DFT results

KGdMgSe3 (Cmcm) by r2SCAN+rVV10 -> absolute value of eQV_zz/h at the gadolinium nucleus 309 MHz, highest Gd NQR frequency 158 MHz, magnesium electric field gradient (Vzz) -1.17 ×10²¹ V/m², asymmetry parameter of the electric field gradient at Mg 0.02, absolute value of eQV_zz/h at the magnesium nucleus 5.61 MHz, highest Mg NQR frequency 1.68 MHz
orthorhombic CaB₂C₆ (Cmmm) by r2SCAN+rVV10 -> atomic volume 11 Å³/atom
monoclinic PbCrF₅ (C2/c) by r2SCAN+U -> net magnetization 0.0 Bohr magnetons per atom
C-type Sc₂O₃, Mo in an interstitial position, growth conditions giving the lowest defect formation energy by r2SCAN with HSE06 band edges (remark: further charges may be stable) -> ΔEf(q = 0) with the Fermi energy at the VBM 5.32 eV
monoclinic NaSH (P2₁/m) by r²SCAN -> me* (18° from [101]) 0.55 m_e, conduction-band effective mass normal to that direction 0.33 m_e
triclinic MnAl₃Ge (P-1), without spin polarization by r²SCAN -> atomic volume 15 Å³/atom
monoclinic Lu₂BiAsO₈ (C2) by GGA-PBEsol -> calculated band-gap energy 1.3 eV
monoclinic Hf₂Zr₂S₇Te (Pm) by r²SCAN -> density of electronic states g(E) within roughly 0.4 eV on either side of the Fermi level 0.133 states/eV per atom
tetragonal NiRh₂O₄ (I4₁/amd) by r2SCAN+U (remark: without LO-TO splitting) -> highest optical phonon frequency at Γ 611 cm⁻¹
Ir (P42/mnm) by r²SCAN -> σ_abs/V for a small spherical nanoparticle in water at λ = 400–700 nm 7.7 μm²/μm³, σ_abs/V for a small spherical nanoparticle in water at λ = 700–1350 nm 1.8 μm²/μm³
monoclinic Y₃Ga₄Al₂ (C2/m) by r²SCAN -> σ_abs/V for a small spherical nanoparticle in water at λ = 400–700 nm 13 μm²/μm³, σ_abs/V for a small spherical nanoparticle in water at λ = 700–1350 nm 7.0 μm²/μm³
monoclinic CaZn₄Ge₂ (P2/m) by r²SCAN -> shear modulus 29.8 GPa, elastic modulus 78.6 GPa, lateral contraction ratio ν 0.32, volumetric mass density 5.99 g/cm3, K 72.0 GPa, universal anisotropy factor AU 1.7
trigonal TlPt₂Se₃ (P-3m1), Se-site Cl, growth conditions giving the lowest defect formation energy by r2SCAN with HSE06 band edges -> midgap formation energy 1.33 eV
Ni3Sb2 (Ibam) by r²SCAN -> σ_abs/V for a small spherical nanoparticle in water at λ = 400–700 nm 15 μm²/μm³, σ_abs/V for a small spherical nanoparticle in water at λ = 700–1350 nm 4.1 μm²/μm³
Ag2ZnSiS4 (Pc), Zn vacancy by HSE (remark: further charges may be stable) -> (2+/0) defect level above the top of the valence band 0.23 eV, (2+/0) defect level below the bottom of the conduction band 2.73 eV, (0/2−) defect level above the top of the valence band 0.83 eV, (0/2−) defect level below the bottom of the conduction band 2.12 eV
tetragonal Sc₂PdAg (P4/mmm) by r²SCAN -> interband imaginary permittivity ε″ at 0.5 eV 25, interband imaginary permittivity ε″ at 0.75 eV 11, interband imaginary permittivity ε″ at 1 eV 9.6, interband imaginary permittivity ε″ at 1.25 eV 7.1, interband imaginary permittivity ε″ at 1.5 eV 5.9, interband imaginary permittivity ε″ at 2 eV 5.3
orthorhombic MgZnMnO₄ (Imma) by r2SCAN+U -> bulk modulus divided by modulus of rigidity 2.10, longitudinal acoustic velocity 7.54 km/s, vt 4.07 km/s, Debye velocity 4.54 km/s, θD 624 K, minimum lattice thermal conductivity κ_min 1.9 W/m·K
monoclinic C₁₂H₈N₂O₅ (C2/c) by r2SCAN+rVV10 -> energy above the ground-state hull 482 meV per atom, cohesive energy per atom 5.11 eV atom⁻¹, volumetric mass density 1.61 g/cm3
monoclinic Ag₂Al₂SeS₃ (C2), Se vacancy defect by r2SCAN with HSE06 band edges -> (2+/0) defect level above the top of the valence band 0.99 eV, (2+/0) defect level below the bottom of the conduction band 1.92 eV, (0/−) defect level above the top of the valence band 2.32 eV, (0/−) defect level below the bottom of the conduction band 0.59 eV
Mg8YZn4 (C2/m), neutral Y vacancy, 52-atom cell, from the pure elements by GGA-PBEsol -> formation energy E_f 2.2 eV
orthorhombic Li₇Ge₂ (Cmmm) by HSE06 with spin–orbit coupling -> thermoelectric power of the undoped crystal parallel to the c axis at 300 K 0 μV K⁻¹, thermoelectric power of the undoped crystal parallel to the c axis at 600 K 0 μV K⁻¹, thermoelectric power of the undoped crystal parallel to the c axis at 900 K 1 μV K⁻¹
tetragonal Sr₆N₂Te₃ (I4/mmm) by HSE06 with spin–orbit coupling -> intrinsic thermopower at 900 K with a scattering rate proportional to the density of states -785 μV K⁻¹
zincblende Si₀.₅Ge₀.₅ (F-43m), Si-site B, ordered alloy phase by HSE (remark: B_Si(-1) can rearrange into a lower defect) -> magnetic moment (q = -1) 0 μ_B
tetragonal HoBi₂O₄Br (P4/mmm), electron transport by HSE -> S (900 K, doping 1e+18 cm⁻³) -473 μV K⁻¹, S (900 K, doping 1e+19 cm⁻³) -278 μV K⁻¹, S (900 K, doping 1e+20 cm⁻³) -112 μV K⁻¹
monoclinic Ba₃V₄O₁₃ (C2/c) by B3LYP (remark: it relaxed far from the starting structure) -> calculated band-gap energy 4.9 eV
cubic AuPbBi (F-43m) by WC (remark: doubtful: the k-mesh, or the interpolation on it, may be too coarse) -> average Fermi velocity 7.992 10⁵ m/s
rhombohedral K₂BaCdBr₆ (R3) by r2SCAN+rVV10 shifted to the HSE06 gap -> long-wavelength refractive index 1.74, ε∞ 3.01, refractive index at 589 nm 1.77, optical birefringence (λ → ∞) 0.012, birefringence at 589 nm 0.012, Abbe value 29
SrCuS2 (Cmcm) by r²SCAN -> stiffness matrix element C11 66.1 GPa, stiffness matrix element C12 23.0 GPa, stiffness matrix element C13 17.4 GPa, stiffness matrix element C22 142 GPa, stiffness matrix element C23 46.1 GPa, stiffness matrix element C33 130 GPa
hexagonal Zr₄GeC₂Sb (P-6m2) by r²SCAN -> Zr–C nearest-neighbor distance 2.33 Å, Zr–Ge nearest-neighbor distance 2.89 Å, Zr–Sb nearest-neighbor distance 3.02 Å
perovskite NdMnO₃, at T = 600 K by r2SCAN+U -> upper cut-off frequency enclosing 50% of the integrated spectral thermal conductivity κ(ω) for 100 nm grains 75 cm⁻¹, upper cut-off frequency enclosing 90% of the integrated spectral thermal conductivity κ(ω) for 100 nm grains 418 cm⁻¹
monoclinic La₂Cu₂O₅ (C2/m) by r2SCAN+U -> lanthanum electric field gradient (Vzz) -7.88 ×10²¹ V/m², asymmetry parameter of the electric field gradient at La 0.71, absolute value of eQV_zz/h at the lanthanum nucleus 39.3 MHz, highest La NQR frequency 7.96 MHz, copper electric field gradient (Vzz) 4.03 ×10²¹ V/m², asymmetry parameter of the electric field gradient at Cu 0.88
cubic TiRhIrGa (F-43m) by r²SCAN -> titanium 3d density of states at the Fermi energy per eV per titanium atom 0.51, rhodium 4d density of states at the Fermi energy per eV per rhodium atom 0.55, iridium 5d density of states at the Fermi energy per eV per iridium atom 0.42, gallium 4s density of states at the Fermi energy per eV per gallium atom 0.024, gallium 4p density of states at the Fermi energy per eV per gallium atom 0.17